| crystal | space group | system | functional | result |
|---|---|---|---|---|
| BaNb2O6 | C2/m | evaluated at temperature T = 600 K | r²SCAN | median group speed of heat-carrying modes in the direction of best heat conduction 2.3 km/s; median lifetime of heat-carrying phonons along the direction of highest thermal conductivity 0.71 ps |
| α-Pt2Si | - | evaluated at temperature T = 600 K | r²SCAN | median group speed of heat-carrying modes in the direction of best heat conduction 1.8 km/s; median lifetime of heat-carrying phonons along the direction of highest thermal conductivity 5.7 ps |
| Bi2CaO9Ta2 | Cmc2_1 | evaluated at temperature T = 300 K | r²SCAN | median velocity of phonons carrying heat along the worst-conducting direction 1.9 km/s; median relaxation time of heat-carrying phonons along the lowest-κ direction 7.6 ps |
| zabuyelite (CLi2O3) | C2/c | evaluated at temperature T = 300 K | r²SCAN | κ-weighted median phonon speed 4.0 km/s |
| SSe2Zr | P2_1/m | evaluated at temperature T = 600 K | r2SCAN+rVV10 | median group speed of heat-carrying modes in the direction of best heat conduction 2.1 km/s; median lifetime of heat-carrying phonons along the direction of highest thermal conductivity 9.0 ps |
| MnMo2O8 | P-1 | at 300 K | r2SCAN+U+rVV10 | median velocity of phonons carrying heat along the worst-conducting direction 1.2 km/s; median relaxation time of heat-carrying phonons along the lowest-κ direction 13 ps |
| MoO3 | P6_3/m | evaluated at temperature T = 300 K | r²SCAN | median velocity of phonons carrying heat along the worst-conducting direction 1.8 km/s; median relaxation time of heat-carrying phonons along the lowest-κ direction 27 ps |
| AlSe | P6_3mc | evaluated at temperature T = 600 K | r2SCAN+rVV10 | median group speed of heat-carrying modes in the direction of best heat conduction 2.2 km/s; median lifetime of heat-carrying phonons along the direction of highest thermal conductivity 17 ps |
| CuO | I4/m | evaluated at temperature T = 600 K | r²SCAN | median velocity of phonons carrying heat along the worst-conducting direction 2.3 km/s; median relaxation time of heat-carrying phonons along the lowest-κ direction 23 ps |
| HO6SrTeV | P2_1/c | evaluated at temperature T = 300 K | r²SCAN | median group speed of heat-carrying modes in the direction of best heat conduction 1.8 km/s |
| CaGeIrO6 | P-31c | evaluated at temperature T = 600 K | r²SCAN | median velocity of phonons carrying heat along the worst-conducting direction 1.8 km/s; median relaxation time of heat-carrying phonons along the lowest-κ direction 7.5 ps |
| CsCuS4 | P2_12_12_1 | evaluated at temperature T = 300 K | r2SCAN+rVV10 | median velocity of phonons carrying heat along the worst-conducting direction 0.99 km/s; median relaxation time of heat-carrying phonons along the lowest-κ direction 11 ps |